Formula & Space group & System & Method & Remark & Result \\
\hline
AgCrTeF$_{2}$ & P4/mmm & at 300 K & r²SCAN & metallic, and in good metals electrons carry most of the heat; the lattice part leaves out scattering by electrons, so may be too high & lattice thermal conductivity 8.3 W/mK; isotopically pure lattice thermal conductivity 8.4 W/mK; lattice thermal conductivity κ$_{L}$ for 100 nm grains 7.0 W/mK; lattice thermal diffusivity (D$_{lat}$) 4.0 mm²/s; ρc_v 2.09 MJ/(m³ K); heat-capacity-weighted anharmonic phonon linewidth as a percentage of frequency 2.7 \\
BaCaMnTe$_{3}$ & Pnma & at 300 K & r²SCAN+rVV10 & - & phononic part of the thermal conductivity for heat flow along the crystallographic a axis 0.83 W/mK; lattice thermal conductivity along the b axis 1.1 W/mK; phonon thermal conductivity parallel to c 0.72 W/mK \\
Sn$_{5}$O$_{2}$(PO$_{4}$)$_{2}$ & P$\bar{1}$ & at 300 K & r²SCAN & - & phononic part of the thermal conductivity for heat flow along the crystallographic a axis 0.67 W/mK; lattice thermal conductivity along the b axis 0.76 W/mK; phonon thermal conductivity parallel to c 0.64 W/mK \\
CuAuF$_{5}$ & P$\bar{1}$ & at 300 K & r²SCAN & - & phononic part of the thermal conductivity for heat flow along the crystallographic a axis 2.2 W/mK; lattice thermal conductivity along the b axis 1.8 W/mK; phonon thermal conductivity parallel to c 2.1 W/mK \\
Ba3Mg2Cu2Sb4 & P-3m1 & at 300 K & r²SCAN+rVV10 & - & lattice thermal conductivity 3.3 W/mK; isotopically pure lattice thermal conductivity 3.3 W/mK; lattice thermal conductivity κ$_{L}$ for 100 nm grains 2.4 W/mK; lattice thermal diffusivity (D$_{lat}$) 2.5 mm²/s; ρc_v 1.33 MJ/(m³ K); heat-capacity-weighted anharmonic phonon linewidth as a percentage of frequency 1.2 \\
CuMnIn$_{2}$Te$_{4}$ & I$\bar{4}$2m & at 300 K & r²SCAN+rVV10 & metallic, and in good metals electrons carry most of the heat; the lattice part leaves out scattering by electrons, so may be too high & phononic part of the thermal conductivity for heat flow along the crystallographic a axis 1.7 W/mK; lattice thermal conductivity along the b axis 1.7 W/mK; phonon thermal conductivity parallel to c 1.4 W/mK \\
Cd$_{3}$ZnO$_{4}$ & Pmn2$_{1}$ & at 300 K & r²SCAN & - & phononic part of the thermal conductivity for heat flow along the crystallographic a axis 6.5 W/mK; lattice thermal conductivity along the b axis 5.7 W/mK; phonon thermal conductivity parallel to c 8.2 W/mK \\
CaMn2PN & Cmcm & at 600 K & r²SCAN & - & lattice thermal conductivity 5.3 W/mK; isotopically pure lattice thermal conductivity 5.3 W/mK; lattice thermal conductivity κ$_{L}$ for 100 nm grains 4.1 W/mK; lattice thermal diffusivity (D$_{lat}$) 1.9 mm²/s; ρc_v 2.73 MJ/(m³ K); heat-capacity-weighted anharmonic phonon linewidth as a percentage of frequency 2.4 \\
CdBeS$_{2}$ & Pmc2$_{1}$ & at 300 K & r²SCAN & - & phononic part of the thermal conductivity for heat flow along the crystallographic a axis 13 W/mK; lattice thermal conductivity along the b axis 9.4 W/mK; phonon thermal conductivity parallel to c 10 W/mK \\
KSrVO$_{4}$ & P2$_{1}$2$_{1}$2$_{1}$ & at 600 K & r²SCAN & - & lattice thermal conductivity along the b axis 1.1 W/mK; phonon thermal conductivity parallel to c 0.96 W/mK \\
Y$_{3}$MgAlS$_{7}$ & P6$_{3}$ & at 600 K & r²SCAN & - & lattice thermal conductivity 1.1 W/mK; isotopically pure lattice thermal conductivity 1.1 W/mK; lattice thermal conductivity κ$_{L}$ for 100 nm grains 0.99 W/mK; lattice thermal diffusivity (D$_{lat}$) 0.59 mm²/s; ρc_v 1.92 MJ/(m³ K); heat-capacity-weighted anharmonic phonon linewidth as a percentage of frequency 4.2 \\
Mn3Pt & P-4m2 & at 600 K & r²SCAN & metallic, and in good metals electrons carry most of the heat; by PBEsol, their part is 8.2 W/(m K) at 300 K; the lattice part leaves out scattering by electrons, so may be too high & phononic part of the thermal conductivity for heat flow along the crystallographic a axis 3.4 W/mK; lattice thermal conductivity along the b axis 3.4 W/mK; phonon thermal conductivity parallel to c 3.2 W/mK \\
Sr2PdF6 & Cmce & at 300 K & r²SCAN & - & phononic part of the thermal conductivity for heat flow along the crystallographic a axis 3.3 W/mK; lattice thermal conductivity along the b axis 3.5 W/mK; phonon thermal conductivity parallel to c 3.3 W/mK \\
Ca$_{6}$S$_{5}$ & C2/m & at 600 K & r²SCAN+rVV10 & - & lattice thermal conductivity 5.5 W/mK; isotopically pure lattice thermal conductivity 5.6 W/mK; lattice thermal conductivity κ$_{L}$ for 100 nm grains 4.0 W/mK; lattice thermal diffusivity (D$_{lat}$) 3.3 mm²/s; ρc_v 1.64 MJ/(m³ K); heat-capacity-weighted anharmonic phonon linewidth as a percentage of frequency 1.8 \\
Ga$_{2}$SeS$_{2}$ & I4$_{1}$md & at 600 K & r²SCAN+rVV10 & - & lattice thermal conductivity 1.9 W/mK; isotopically pure lattice thermal conductivity 1.9 W/mK; lattice thermal conductivity κ$_{L}$ for 100 nm grains 1.2 W/mK; lattice thermal diffusivity (D$_{lat}$) 1.1 mm²/s; ρc_v 1.66 MJ/(m³ K); heat-capacity-weighted anharmonic phonon linewidth as a percentage of frequency 3.3 \\
Nb$_{2}$Pd$_{3}$Se$_{8}$ & Pbam & at 600 K & r²SCAN & - & phononic part of the thermal conductivity for heat flow along the crystallographic a axis 1.3 W/mK; lattice thermal conductivity along the b axis 1.0 W/mK; phonon thermal conductivity parallel to c 9.6 W/mK \\
BaMgBiF & P4/nmm & at 300 K & r²SCAN+rVV10 & - & lattice thermal conductivity 3.7 W/mK; isotopically pure lattice thermal conductivity 3.8 W/mK; lattice thermal conductivity κ$_{L}$ for 100 nm grains 2.6 W/mK; lattice thermal diffusivity (D$_{lat}$) 2.5 mm²/s; ρc_v 1.49 MJ/(m³ K); heat-capacity-weighted anharmonic phonon linewidth as a percentage of frequency 1.8 \\
PtCr2O6 & Pnnm & at 300 K & r²SCAN+U & - & lattice thermal conductivity 28 W/mK; isotopically pure lattice thermal conductivity 29 W/mK; lattice thermal conductivity κ$_{L}$ for 100 nm grains 13 W/mK; lattice thermal diffusivity (D$_{lat}$) 10 mm²/s; ρc_v 2.85 MJ/(m³ K); heat-capacity-weighted anharmonic phonon linewidth as a percentage of frequency 0.68 \\
InAl$_{3}$N$_{4}$ & Cm & at 300 K & r²SCAN & - & phononic part of the thermal conductivity for heat flow along the crystallographic a axis 70 W/mK; lattice thermal conductivity along the b axis 110 W/mK; phonon thermal conductivity parallel to c 77 W/mK \\
Ba$_{3}$Sr$_{9}$Al$_{4}$O$_{16}$F$_{4}$ & P422 & at 600 K & r²SCAN & - & lattice thermal conductivity 1.3 W/mK; isotopically pure lattice thermal conductivity 1.3 W/mK; lattice thermal conductivity κ$_{L}$ for 100 nm grains 1.2 W/mK; lattice thermal diffusivity (D$_{lat}$) 0.47 mm²/s; ρc_v 2.67 MJ/(m³ K); heat-capacity-weighted anharmonic phonon linewidth as a percentage of frequency 7.1 \\
Ni$_{2}$PtS$_{6}$ & C2/m & at 600 K & r²SCAN+rVV10 & - & phononic part of the thermal conductivity for heat flow along the crystallographic a axis 2.3 W/mK; lattice thermal conductivity along the b axis 41 W/mK; phonon thermal conductivity parallel to c 18 W/mK \\
Cs$_{2}$SnAs$_{2}$O$_{6}$ & P$\bar{3}$m1 & at 600 K & r²SCAN & - & phononic part of the thermal conductivity for heat flow along the crystallographic a axis 1.8 W/mK; lattice thermal conductivity along the b axis 1.8 W/mK; phonon thermal conductivity parallel to c 0.38 W/mK \\
orthorhombic K4EuP2S8 & Ibam & absolute temperature 300 K & r²SCAN+rVV10 & - & phononic part of the thermal conductivity for heat flow along the crystallographic a axis 0.58 W/mK; lattice thermal conductivity along the b axis 0.39 W/mK; phonon thermal conductivity parallel to c 0.73 W/mK \\
Lu$_{2}$MnSe$_{4}$ & Fd$\bar{3}$m & at 600 K & r²SCAN+rVV10 & - & lattice thermal conductivity 2.1 W/mK; isotopically pure lattice thermal conductivity 2.2 W/mK; lattice thermal conductivity κ$_{L}$ for 100 nm grains 1.4 W/mK; lattice thermal diffusivity (D$_{lat}$) 1.4 mm²/s; ρc_v 1.57 MJ/(m³ K); heat-capacity-weighted anharmonic phonon linewidth as a percentage of frequency 2.9 \\
Ca$_{2}$NCl & R$\bar{3}$m & at 600 K & r²SCAN & - & phononic part of the thermal conductivity for heat flow along the crystallographic a axis 4.2 W/mK; lattice thermal conductivity along the b axis 4.2 W/mK; phonon thermal conductivity parallel to c 1.9 W/mK \\
Ga$_{2}$SiSe & I$\bar{4}$2d & at 600 K & r²SCAN & - & lattice thermal conductivity 5.2 W/mK; isotopically pure lattice thermal conductivity 5.3 W/mK; lattice thermal conductivity κ$_{L}$ for 100 nm grains 3.3 W/mK; lattice thermal diffusivity (D$_{lat}$) 3.0 mm²/s; ρc_v 1.75 MJ/(m³ K); heat-capacity-weighted anharmonic phonon linewidth as a percentage of frequency 2.0 \\
V(SeO3)2 & P21/c & at 600 K & r²SCAN+U & - & lattice thermal conductivity 2.2 W/mK; isotopically pure lattice thermal conductivity 2.2 W/mK; lattice thermal conductivity κ$_{L}$ for 100 nm grains 1.9 W/mK; lattice thermal diffusivity (D$_{lat}$) 0.87 mm²/s; ρc_v 2.52 MJ/(m³ K); heat-capacity-weighted anharmonic phonon linewidth as a percentage of frequency 5.3 \\
In$_{7}$GaO$_{12}$ & C2/c & at 300 K & r²SCAN & - & phononic part of the thermal conductivity for heat flow along the crystallographic a axis 8.7 W/mK; lattice thermal conductivity along the b axis 9.1 W/mK; phonon thermal conductivity parallel to c 9.1 W/mK \\
CuInAl$_{4}$Se$_{8}$ & C2 & at 600 K & r²SCAN & - & lattice thermal conductivity 2.5 W/mK; isotopically pure lattice thermal conductivity 2.5 W/mK; lattice thermal conductivity κ$_{L}$ for 100 nm grains 1.5 W/mK; lattice thermal diffusivity (D$_{lat}$) 1.5 mm²/s; ρc_v 1.63 MJ/(m³ K); heat-capacity-weighted anharmonic phonon linewidth as a percentage of frequency 3.2 \\
AlVW$_{2}$O$_{8}$ & P2/c & at 300 K & r²SCAN+U & - & lattice thermal conductivity 11 W/mK; isotopically pure lattice thermal conductivity 11 W/mK; lattice thermal conductivity κ$_{L}$ for 100 nm grains 6.3 W/mK; lattice thermal diffusivity (D$_{lat}$) 3.9 mm²/s; ρc_v 2.87 MJ/(m³ K); heat-capacity-weighted anharmonic phonon linewidth as a percentage of frequency 1.2 \\
Cs$_{3}$InO$_{3}$ & P2$_{1}$/c & at 300 K & r²SCAN+rVV10 & - & phononic part of the thermal conductivity for heat flow along the crystallographic a axis 0.68 W/mK; lattice thermal conductivity along the b axis 0.71 W/mK; phonon thermal conductivity parallel to c 0.80 W/mK \\
YAlS$_{3}$ & Pnma & at 600 K & r²SCAN & - & phononic part of the thermal conductivity for heat flow along the crystallographic a axis 1.5 W/mK; lattice thermal conductivity along the b axis 1.5 W/mK; phonon thermal conductivity parallel to c 1.3 W/mK \\